Mg2Si2PSbAs2 (space group C2, monoclinic), (001) in-plane biaxial strain of +1.5% | DFT (PBEsol) (remark: doubtful) | static k value 13
cesium rubidium sodium sulfide CsRbNa2S2 (space group P4mm, tetragonal) | DFT (PBEsol) | static k value 9
CuInHfSeS2 (space group Cmcm) | r2SCAN meta-GGA | static k value 62
barium manganese oxide Ba6Mn5O15 (space group R32, rhombohedral) | r2SCAN+U and HSE06 | static k value 17
Li2GeF6 (space group P-31m, trigonal) | r2SCAN meta-GGA | static k value 7
NaPdO6Br (space group P312, trigonal) | DFT (PBEsol) | static k value 10
Pb2Cu(BO3)2 (space group P21/c, monoclinic) | r2SCAN and HSE06 | static k value 18
CdBe4S2Se3 (space group Imm2, orthorhombic), uniaxial [010] strain of +1.5% | r2SCAN meta-GGA | static k value 9
scheelite-type GdVO4 | r2SCAN, with HSE06's ε∞ | static k value 16
Pb4ZnS5 (space group I4) | DFT (PBEsol) (remark: doubtful) | static k value 70
barium nickel oxide BaNiO3 (space group P63mc, hexagonal), +2% equibiaxial strain in (0001), other strain components zero | DFT (PBEsol) (remark: doubtful) | static k value 24
CuAl2Si2O7F2 (space group Pnma, orthorhombic) | r2SCAN and HSE06 | static k value 6